We ran HSE06 with r²SCAN's spin-orbit shift on a CdBr2/MoSi2N4 van der Waals heterostructure and found that its computed lower sheet's gap is 2.40 eV and its computed upper sheet's gap is 4.38 eV.
When Mg5Ga6O14 in Cmc21 is calculated with DFT-HSE06, the computed band gap is 4.44 eV.
When Ca5In2Si2 in Cmce is calculated with DFT-r2SCAN, the colour CIELAB (L*) is 72, the colour CIELAB (a*) is 4, the colour CIELAB (b*) is -11 and the colour CIELAB (C*) is 12.
We ran r²SCAN+U on ZnMnSnO4 in P4_122 and found that its energy of formation is -1.81 eV per atom.